r2SCAN run on intermetallic CuAu3Al2 [C2/m, No. 12] finished: ρλ figure of merit along the worst transport axis = 15.1 ×10⁻¹⁶ Ω m²
r2SCAN run on amorphous W–B–N (60 at.% W, 20 at.% B and 20 at.% N) (remark: a learned potential made the glass) finished: harmonic lattice specific heat CV at 100 K = 0.0969 J g⁻¹ K⁻¹, harmonic lattice specific heat CV at 150 K = 0.126 J g⁻¹ K⁻¹, harmonic lattice specific heat CV at 200 K = 0.147 J g⁻¹ K⁻¹, harmonic lattice specific heat CV at 250 K = 0.162 J g⁻¹ K⁻¹, harmonic lattice specific heat CV at room temperature = 0.174 J g⁻¹ K⁻¹, harmonic lattice specific heat CV at 400 K = 0.189 J g⁻¹ K⁻¹